Q: What does r2SCAN shifted to the HSE06 gap give for beta-stannous fluoride [No. 19]?
A: The photon energy at which the direct absorption coefficient reaches 1 μm⁻¹ is 4.91 eV, the calculated blueshift of the absorption onset from the bandgap is 0.70 eV, the photon energy at which the direct absorption coefficient reaches 10 μm⁻¹ is 4.94 eV, the α_dir(589 nm) is 0.00 per μm and the limiting efficiency of a 0.5-micrometre-thick solar cell based on the direct absorption spectrum is 0.0 %.

Task: estimate the r2SCAN result for AgLu₂Pd [No. 123] (uniaxial strain ∥ [110]: +1.5%).
Answer: atomic volume 21.1 Å3/atom

Task: estimate the r2SCAN result for AgF₅Ir [No. 15].
Answer: Ag phonon band center 83 1/cm, Ir phonon band center 187 1/cm and F phonon band center 318 1/cm

Q: What does r2SCAN+rVV10 give for ordered Mg₀.₅Cd₀.₅Te [No. 38]?
A: The effective hole mass parallel to b is 0.37 m_e, the effective mass of holes in the c direction is 0.94 m_e and the a-axis hole effective mass is 2.7 m_e.

Task: estimate the r2SCAN result for Ag₂Pd₃Se₆ [No. 12].
Answer: density of electronic states at εF 0.46 per eV per atom

Task: estimate the r2SCAN result for SrZnGa [Imm2].
Answer: Ga quadrupolar coupling constant CQ (absolute value) 19.8 MHz and Ga NQR frequency ν_NQR (highest line) 9.91 MHz

Q: What does r2SCAN+U give for Br₂FGaMn [No. 123]?
A: The calculated smallest valence-to-conduction band separation at the same k-point is 2.20 eV.

Q: What does HISS give for N substituting for C (site 1 of 2) in GeSi11C2 [Cm] (1 in 6)?
A: The electronic density of states near the Fermi level (within about 0.4 eV) is 0.048 states/eV per atom.